DFT results

crystal  symmetry  method  remark  result
In$_3$AlAs$_4$  R3m  DFT-PBEsol  -  unit-cell volume (hexagonal axes) 644.2 Å³; number of formula units Z 3
MgSn$_3$  P4/mmm  PET-OMat-S (machine-learned potential)  -  unit-cell volume 105.4 Å³; number of formula units Z 1
K$_2$Ir$_2$PtGe$_3$  Cmcm  DFT-r2SCAN  -  unit-cell volume 732.5 Å³; number of atoms in the cell 32
ordered Sn$_{0.5}$Ge$_{0.5}$O$_2$  I4$_1$md  DFT-r2SCAN  -  unit-cell volume (24 atoms) 257.0 Å³; volume per atom 10.71 Å³
LiYFeH6  F-43m  DFT-r2SCAN  -  unit-cell volume 290.5 Å³; number of atoms in the cell 36
HfTa$_2$Nb$_4$N$_7$  C2/m  DFT-PBE  -  unit-cell volume 306.7 Å³; number of atoms in the cell 28
Ga$_3$AlAsP$_3$  Pm  DFT-r2SCAN  -  unit-cell volume (8 atoms) 167.4 Å³
IrAg3Cl2F6  C2/m  DFT-r2SCAN  -  unit-cell volume 403.2 Å³; number of atoms in the cell 24; volume per atom 16.80 Å³
Cs$_2$TlAlF$_6$  Fm$\bar{3}$m  r²SCAN+rVV10  -  unit-cell volume (40 atoms) 721.6 Å³
VMoSi$_2$  Pmm2  PET-OMAD-S (machine-learned potential)  -  unit-cell volume (Z = 1) 54.57 Å³; volume per atom 13.64 Å³
NiV$_4$S$_8$  C2/m  DFT-r2SCAN  -  unit-cell volume (Z = 2) 440.7 Å³; volume per atom 16.95 Å³
KHgCd  Imm2  DFT-r2SCAN  -  unit-cell volume 373.3 Å³; number of formula units Z 4
ZrCoNiZn  I$\bar{4}$m2  SevenNet-0 (machine-learned potential)  doubtful  unit-cell volume 112.4 Å³; number of formula units Z 2
FrCs2NbO4  I-42m  DFT-r2SCAN  -  unit-cell volume 421.2 Å³; number of formula units Z 2
MgP2O6  C2/c  MACE-MPA-0 (machine-learned potential)  -  unit-cell volume (Z = 4) 422.7 Å³; volume per atom 11.74 Å³
Zn$_2$GeS$_4$  I$\bar{4}$2m  DFT-r2SCAN  -  unit-cell volume (14 atoms) 297.3 Å³
Mg$_2$RhGe  P6$_3$/mmc  DFT (LDA)  -  unit-cell volume 132.7 Å³; number of atoms in the cell 8; volume per atom 16.59 Å³
Hf$_2$Pt$_2$S$_7$Se  Cm  PET-MAD-S 1.6 (machine-learned potential)  -  unit-cell volume 524.9 Å³; number of atoms in the cell 24
PbPa15N16  Im-3m  DFT-PBEsol  -  unit-cell volume 953.6 Å³; number of atoms in the cell 64
FePd (iron palladium)  Pmma  MACE-MPA-0 (machine-learned potential)  -  unit-cell volume 55.97 Å³; number of formula units Z 2
Al$_4$SiGe$_3$O$_{14}$  R$\bar{3}$m  DFT-r2SCAN  -  unit-cell volume (hexagonal axes) 593.9 Å³; number of formula units Z 3
CuAg$_5$  Cmmm  EAM (force field)  -  unit-cell volume 196.5 Å³; number of atoms in the cell 12
CdZnO$_2$  Pmc2$_1$  DFT-PBE  -  unit-cell volume 116.5 Å³; number of formula units Z 2
Pt$_5$Au  P4/mmm  PET-OMAD-S (machine-learned potential)  -  unit-cell volume (Z = 1) 91.84 Å³